{"formula": "Al1 Na1 O8 Ti3", "sg": "Cm", "xc": "DFT-r2SCAN", "volume [Å3/atom]": 10.7}
{"formula": "Cu1 O12 Pu3 Rb4", "sg": "P1", "xc": "r2SCAN+U", "total spin moment (SOC included) [μB per formula unit]": 2.75}
{"formula": "Al1 B2 Ir5 Sc2", "sg": "P4/mbm", "xc": "DFT-r2SCAN", "bulk elastic modulus [GPa]": 249}
{"formula": "Fe(110)/corundum-type In₂O₃(0001)", "xc": "r2SCAN+rVV10 with HSE06 band edges", "E_c − E_F at the interface [eV]": -0.670}
{"formula": "Au2 In3 Pt1 Y3", "sg": "P6̄2m", "xc": "DFT-r2SCAN", "wavelength of the reflectance dip [nm]": 420, "R_min at the reflectivity dip [%]": 44}
{"formula": "TaTiHfOx glass (Ta:Ti:Hf = 45:37:18)", "xc": "r2SCAN with HSE06's shift", "remark": "a learned potential made the glass", "theoretical Tauc-plot optical bandgap [eV]": 4.38, "refractive index at a wavelength of 633 nm": 2.197}
{"formula": "Au3 F8", "sg": "P2₁/c", "case": "300 K", "xc": "r2SCAN+rVV10", "lattice thermal conductivity κ_L in the a direction [W/m-K]": 1.0, "κ_L,b [W/m-K]": 2.1, "κ_lat (c axis) [W/m-K]": 1.4}
{"formula": "C₂H₆OS", "sg": "P2₁/c", "xc": "r2SCAN+rVV10", "stiffness coefficient c11 [GPa]": 21.7, "stiffness coefficient c12 [GPa]": 7.8, "stiffness coefficient c13 [GPa]": 10.1, "stiffness coefficient c22 [GPa]": 12.9, "stiffness coefficient c23 [GPa]": 4.6, "stiffness coefficient c33 [GPa]": 15.7}
{"formula": "CSi5", "sg": "Cmc21", "xc": "DFT-PBEsol", "heat of formation [eV/atom]": 0.27}
{"formula": "CsNaIn2Si2", "sg": "P4mm", "xc": "PET-MAD-S 1.6 (machine-learned potential)", "single-crystal elastic constant C44 [GPa]": 9.06, "ν_H": 0.280, "v_L (polycrystal) [km/s]": 2.995, "transverse wave speed c_T in a polycrystalline solid [km/s]": 1.655, "Debye temperature (elastic) [K]": 175.3}
{"formula": "H2 Hf1 Te1", "sg": "R3m", "case": "(112̄0)-oriented surface, t_film = 10.6 Å", "xc": "DFT (LDA)", "surface ionization potential (IP) [eV]": 5.00}
{"formula": "Cr1 Ga2 Ir4 Mg1", "sg": "P4/mmm", "xc": "DFT-r2SCAN", "Cr 3d orbital occupancy per atom": 4.9, "barycentre of the filled part of the Cr 3d band referenced to the Fermi energy [eV]": -2.69, "Ir 5d orbital occupancy per atom": 8.1, "barycentre of the filled part of the Ir 5d band referenced to the Fermi energy [eV]": -3.50, "Ga 4s orbital occupancy per atom": 1.2, "barycentre of the filled part of the Ga 4s band referenced to the Fermi energy [eV]": -8.17}